According to PBEsol+DMFT, ZrRu4Zn2Ge (space group #123) has a coefficient of the T-linear term in the electronic heat capacity of 23.408 mJ/(mol K²).
At the PBEsol+DMFT level, ZnNi2Sb (space group #225) (on the lattice of MgNi2Sb) shows a coefficient of the T-linear term in the electronic heat capacity of 3.976 mJ/(mol K²).
According to PBEsol+DMFT, TiTa2W5 (space group Pm) has a coefficient of the T-linear term in the electronic heat capacity of 17.912 mJ/(mol K²).
According to PBEsol+DMFT, V2Co4PtGeSi4 (space group I4mm) has a coefficient of the T-linear term in the electronic heat capacity of 50.62 mJ/(mol K²).
At the PBEsol+DMFT level, TaW2MoP4 (space group #187) shows a coefficient of the T-linear term in the electronic heat capacity of 7.984 mJ/(mol K²).
According to PBEsol+DMFT, the (110) surface plane of Ir4Rh5Ni (space group #123) (3.8 Å film) has a coefficient of the T-linear term in the electronic heat capacity of 71.62 mJ/(mol K²).
According to PBEsol+DMFT, TiTe (space group #109) (on the lattice of HfTe) has a coefficient of the T-linear term in the electronic heat capacity of 1.212 mJ/(mol K²).
According to PBEsol+DMFT, YNi4Sn (space group #65) has a coefficient of the T-linear term in the electronic heat capacity of 15.972 mJ/(mol K²).
At the PBEsol+DMFT level, WTiO4 (space group #18) shows a coefficient of the T-linear term in the electronic heat capacity of 4.920 mJ/(mol K²).
At the PBEsol+DMFT level, Ti2AlO (space group #194) shows a coefficient of the T-linear term in the electronic heat capacity of 7.208 mJ/(mol K²).
According to PBEsol+DMFT, PdRh3Ni (space group #8) has a coefficient of the T-linear term in the electronic heat capacity of 26.885 mJ/(mol K²).
At the PBEsol+DMFT level, Zr2Ta3NbN2 (space group #99) shows a coefficient of the T-linear term in the electronic heat capacity of 10.728 mJ/(mol K²).
At the PBEsol+DMFT level, Y3NiZn2Al3 (space group #189) shows a coefficient of the T-linear term in the electronic heat capacity of 14.193 mJ/(mol K²).
At the PBEsol+DMFT level, NiCu (space group Pm-3m) (on the lattice of PdCu) shows a coefficient of the T-linear term in the electronic heat capacity of 28.24 mJ/(mol K²).
At the PBEsol+DMFT level, FeCo4Si3 (space group Cmmm) shows a coefficient of the T-linear term in the electronic heat capacity of 50.528 mJ/(mol K²).
According to PBEsol+DMFT, Ti2Ge (space group Fmmm) has a coefficient of the T-linear term in the electronic heat capacity of 9.018 mJ/(mol K²).
At the PBEsol+DMFT level, the (001) surface plane of Co2Ag2Cu (space group #12) (11.0 Å film) shows a coefficient of the T-linear term in the electronic heat capacity of 114.55 mJ/(mol K²).
According to PBEsol+DMFT, KPd2P2 (space group #139) has a coefficient of the T-linear term in the electronic heat capacity of 5.095 mJ/(mol K²).
According to PBEsol+DMFT, Cr6AlGaN2 (space group #225) has a coefficient of the T-linear term in the electronic heat capacity of 47.07 mJ/(mol K²).
At the PBEsol+DMFT level, W2CrMn3 (space group #166) shows a coefficient of the T-linear term in the electronic heat capacity of 35.022 mJ/(mol K²).
At the PBEsol+DMFT level, Co6Zn2C (space group P4/mmm) shows a coefficient of the T-linear term in the electronic heat capacity of 84.024 mJ/(mol K²).
According to PBEsol+DMFT, ZnMoCl6 (space group #148) has a coefficient of the T-linear term in the electronic heat capacity of 99.84 mJ/(mol K²).
According to PBEsol+DMFT, VPtGe (space group #11) (+1.5% biaxial strain in the (100) plane) has a coefficient of the T-linear term in the electronic heat capacity of 5.373 mJ/(mol K²).
According to PBEsol+DMFT, TiTaSTe3 (space group #156) has a coefficient of the T-linear term in the electronic heat capacity of 10.806 mJ/(mol K²).